r2SCAN+rVV10 predicts that Cs3ScBr6 [R-3c] has a total magnetic moment of 0.00 μB per formula unit.